r²SCAN+rVV10, harmonic run on monoclinic SrPt2As2 (P21/c, monoclinic) finished: highest phonon by r2SCAN with dispersion forces = 236 cm⁻¹, vibrational entropy at 298 K by r2SCAN with dispersion forces = 205.5 J/(mol K), frequency of the most imaginary phonon by r2SCAN with dispersion forces (negative, or 0 if there is none) = 0 cm⁻¹, root-mean-square displacement of Pt along one axis at 0 K by r2SCAN with dispersion forces = 0.03529 Å, mean force constant of Pt by r2SCAN = 106 N/m, root-mean-square displacement of Pt along one axis at 298 K by r2SCAN = 0.097 Å
r²SCAN+rVV10, harmonic run on tetragonal AgIn3As2Se2 (P-4m2, tetragonal) finished: highest phonon by r2SCAN with dispersion forces = 236 cm⁻¹, vibrational entropy at 298 K by r2SCAN with dispersion forces = 332.0 J/(mol K), frequency of the most imaginary phonon by r2SCAN with dispersion forces (negative, or 0 if there is none) = 0 cm⁻¹, root-mean-square displacement of In along one axis at 0 K by r2SCAN = 0.0427 Å, mean force constant of In by r2SCAN = 131 N/m, root-mean-square displacement of In along one axis at 298 K by r2SCAN with dispersion forces = 0.1186 Å
r²SCAN+rVV10, harmonic run on TlTeF5 (Pnma) finished: highest phonon by r2SCAN with dispersion forces = 598 cm⁻¹, vibrational entropy at 298 K by r2SCAN with dispersion forces = 235.9 J/(mol K), frequency of the most imaginary phonon by r2SCAN with dispersion forces (negative, or 0 if there is none) = 0 cm⁻¹
r²SCAN+rVV10, harmonic run on orthorhombic In5As3S3 (Pmm2, orthorhombic) finished: highest phonon by r2SCAN with dispersion forces = 378 cm⁻¹, vibrational entropy at 298 K by r2SCAN with dispersion forces = 405 J/(mol K), frequency of the most imaginary phonon by r2SCAN with dispersion forces (negative, or 0 if there is none) = 0 cm⁻¹, root-mean-square displacement of In along one axis at 0 K by r2SCAN = 0.0433 Å, mean force constant of In by r2SCAN = 144 N/m, root-mean-square displacement of In along one axis at 298 K by r2SCAN with dispersion forces = 0.1248 Å
r²SCAN+rVV10, harmonic run on In7AlAs8 (F-43m) finished: highest phonon by r2SCAN with dispersion forces = 331 cm⁻¹, vibrational entropy at 298 K by r2SCAN with dispersion forces = 590 J/(mol K), frequency of the most imaginary phonon by r2SCAN with dispersion forces (negative, or 0 if there is none) = 0 cm⁻¹, root-mean-square displacement of In along one axis at 0 K by r2SCAN = 0.0418 Å, mean force constant of In by r2SCAN = 135 N/m, root-mean-square displacement of In along one axis at 298 K by r2SCAN with dispersion forces = 0.1117 Å